According to r2SCAN with spin–orbit coupling, electron transport in InNaSe2 (R-3m) has a maximum power factor divided by relaxation time at room temperature of 8.3 ×10¹⁰ W/(m K² s), a maximum power factor divided by relaxation time at 600 K of 24 ×10¹⁰ W/(m K² s) and a maximum power factor divided by relaxation time at 900 K of 45 ×10¹⁰ W/(m K² s).
At the r2SCAN meta-GGA level, Ag2P2O7 (C2/c) shows a total magnetic moment per atom of 0.0 Bohr magnetons per atom.